Q: What does r2SCAN meta-GGA give for CoNiIr2 (space group C2/m)?
A: The absorption of a small sphere in water (400 to 700 nm) is 10 μm²/μm³ and the absorption of a small sphere in water (700 to 1350 nm) is 2.5 μm²/μm³.

Q: What does r2SCAN meta-GGA give for Mg2Zr2Ir3 (space group R-3m)?
A: The states at the Fermi level per eV per atom of its element (Zr 4d) is 0.63 and the states at the Fermi level per eV per atom of its element (Ir 5d) is 0.28.

Task: estimate the r2SCAN shifted to the HSE06 gap + spin-orbit coupling result for Rb3TlBr4 (space group I4/mmm).
Answer: refractive index at long wavelengths 1.77, electronic permittivity 3.12, refractive index at 589 nm 1.82, birefringence at long wavelengths 0.016, birefringence at 589 nm 0.028 and Abbe number 18

Task: estimate the r2SCAN+rVV10 with HSE06 band edges result for the V_Sn defect in Ag2BeSnSe4 (space group I-42m) (remark: further charges may be stable).
Answer: relaxation energy (hole capture at charge -1) 0.08 eV and emission width at 300 K (hole capture at charge -1) 0.16 eV

Task: estimate the r2SCAN+rVV10 result for K3AgAl4O8 (space group P212121).
Answer: calculated band gap 3.19 eV

Q: What does r2SCAN meta-GGA give for Y2ScPt2In3 (space group Amm2)?
A: The colour CIELAB (L*) is 79, the colour CIELAB (a*) is 0.00, the colour CIELAB (b*) is 5 and the colour CIELAB (C*) is 5.

Task: estimate the r2SCAN meta-GGA result for MgRhCu (space group Imma).
Answer: interband ε2 (3 eV) 11 and interband ε2 (5 eV) 5.2

Task: estimate the r2SCAN meta-GGA result for AcNpTiO6 (space group P312).
Answer: net moment 0.22 μB per atom

Q: What does r2SCAN meta-GGA give for Ba4Ir3NbO12 (space group R-3m)?
A: The rms displacement at 298 K (O, c) is 0.084 Å and the rms displacement at 298 K (O, perpendicular to c) is 0.085 Å.

Q: What does r2SCAN meta-GGA give for the 4H-SiC–amorphous La0.8Be0.2O1.4 interface (remark: a learned potential made the glass)?
A: The insulator density is 5.790 g/cm³ and the insulator's optical permittivity is 4.056.

Task: estimate the DFT (PBEsol) result for AlB3N3Sb (space group R3m) (on the lattice of AlB3N3As).
Answer: density of states within about 0.2 eV of the Fermi level 0.140 states/eV per atom

Q: What does optPBE-vdW give for ditantalum silicide (space group I4/mcm)?
A: The density of states within about 0.4 eV of the Fermi level is 0.614 states/eV per atom.

Task: estimate the r2SCAN meta-GGA result for lanthanum lutetium oxide (space group R-3c).
Answer: nearest neighbours (Lu–O) 2.20 Å and nearest neighbours (La–O) 2.33 Å

Task: estimate the r2SCAN+rVV10 result for PuBr2Cl4 (space group C2/m).
Answer: hole mass (along b) 1.0 m_e and hole mass (along a) 18 m_e

Q: What does r2SCAN+rVV10 give for Cd4TeSeS2 (space group I-42m)?
A: The field gradient Vzz (Cd) is 1.58 ×10²¹ V/m², the field gradient's asymmetry (Cd) is 0.81, the field gradient Vzz (Te) is 4.70 ×10²¹ V/m², the field gradient's asymmetry (Te) is 0.00, the field gradient Vzz (Se) is 7.36 ×10²¹ V/m² and the field gradient's asymmetry (Se) is 0.00.

Q: What does r2SCAN+rVV10 with HSE06 band edges give for the Li_Hg defect in Mg2HgZnSe4 (space group I-42m) (remark: further charges may be stable)?
A: The zero phonon line (electron capture at charge 0) is 1.73 eV, the relaxation energy (electron capture at charge 0) is 0.62 eV, the mean phonon energy (electron capture at charge 0) is 24 meV, the lower bound on the Huang Rhys factor (electron capture at charge 0) is 26.0, the classical barrier to nonradiative capture (electron capture at charge 0) is 0.50 eV and the emission peak if radiative (electron capture at charge 0) is 1.11 eV.

Task: estimate the r2SCAN meta-GGA result for Lu6RuO12 (space group R-3) (remark: without LO-TO splitting).
Answer: top optical phonon 644 cm⁻¹

Task: estimate the r2SCAN with HSE06 band edges result for the Mg_i defect in benitoite-type KMgP3O9 (in the growth that favours it most) (remark: further charges may be stable).
Answer: formation energy with Fermi level at valence band top (charge +2) -4.13 eV

Q: What does r2SCAN+U give for Li2MnRh3O8 (space group R-3m)?
A: The volume is 10.6 Å³ per atom.

Q: What does r2SCAN meta-GGA give for TiZn2Al (space group P4/mmm)?
A: The field gradient Vzz (Ti) is 0.29 ×10²¹ V/m², the field gradient's asymmetry (Ti) is 0.00, the quadrupole coupling size (Ti) is 1.70 MHz, the highest NQR line (Ti) is 0.365 MHz, the field gradient Vzz (Zn) is 4.39 ×10²¹ V/m² and the field gradient's asymmetry (Zn) is 0.28.

Task: estimate the r2SCAN meta-GGA result for Ni2(AsO4)Cl (space group I41/amd).
Answer: net moment 0.00 μB per atom

Task: estimate the r2SCAN+rVV10 result for Bi2Te3(0001) covered by LaRh2(100).
Answer: shortest distance across 2.54 Å

Task: estimate the r2SCAN meta-GGA result for La2Ga3Ge (space group P-6m2).
Answer: states at the Fermi level per eV per atom of its element (La 5d) 0.73, states at the Fermi level per eV per atom of its element (La 4f) 0.072, states at the Fermi level per eV per atom of its element (Ga 4s) 0.027, states at the Fermi level per eV per atom of its element (Ga 4p) 0.15, states at the Fermi level per eV per atom of its element (Ge 4s) 0.053 and states at the Fermi level per eV per atom of its element (Ge 4p) 0.19

Task: estimate the HSE06 hybrid DFT result for Zr6WSb2 (space group P-62m) (remark: without LO-TO splitting).
Answer: top optical phonon 217 cm⁻¹

Q: What does r2SCAN meta-GGA give for Rh3Pd (space group I4/mmm)?
A: The density of states within about 0.2 eV of the Fermi level is 1.479 states/eV per atom, the mean Fermi velocity is 3.529 10⁵ m/s, the Drude plasma energy (mean over directions) is 7.019 eV, the Drude plasma energy (in the basal plane) is 7.487 eV, the Drude plasma energy (along c) is 5.976 eV and the resistivity times mean free path, ρλ (mean over directions) is 4.674 10⁻¹⁶ Ω m².

Q: What does r2SCAN meta-GGA give for LaMg4In15 (space group P4/mmm)?
A: The mean Bader basin volume (La) is 23.7 Å³, the mean Bader basin volume (Mg) is 8.4 Å³ and the mean Bader basin volume (In) is 29.3 Å³.

Q: What does r2SCAN meta-GGA give for Ba6AgAu5 (space group Immm)?
A: The interband ε2 (0.5 eV) is 5.7, the interband ε2 (0.75 eV) is 2.2, the interband ε2 (1 eV) is 3.9, the interband ε2 (1.25 eV) is 5.2, the interband ε2 (1.5 eV) is 6.6 and the interband ε2 (2 eV) is 5.6.

Task: estimate the r2SCAN+rVV10 result for Cs2AgNbS4 (space group Fddd) (at 300 K).
Answer: median speed (heat carriers along the worst direction) 0.97 km/s and median lifetime (heat carriers along the worst direction) 15 ps

Q: What does r2SCAN+rVV10 give for C15H9F5N2O3 (space group P-1)?
A: The mean Bader charge (C) is 0.37 e, the mean Bader charge (H) is 0.11 e, the mean Bader charge (O) is -0.74 e, the mean Bader charge (N) is -0.48 e and the mean Bader charge (F) is -0.67 e.

Q: What does r2SCAN shifted to the HSE06 gap + spin-orbit coupling give for Bi24O33(AsO4)2 (space group P222)?
A: The refractive index at long wavelengths is 2.36, the electronic permittivity is 5.55, the refractive index at 589 nm is 2.49, the birefringence at long wavelengths is 0.053, the birefringence at 589 nm is 0.084 and the onset of direct absorption at 1 per μm is 2.79 eV.

Q: What does r2SCAN meta-GGA give for YFePd6 (space group P4/mmm)?
A: The plasma frequency is 3.77 eV, the rms Fermi velocity is 3.91 ×10⁵ m/s, the resistivity times mean free path is 16.4 ×10⁻¹⁶ Ω m², the lowest plasma frequency is 3.54 eV, the highest plasma frequency is 3.88 eV and the resistivity times mean free path along best axis is 15.6 ×10⁻¹⁶ Ω m².

Q: What does r2SCAN meta-GGA give for V2MnCoIr2Ga2 (space group P-4m2)?
A: The states at the Fermi level is 0.50 per eV per atom.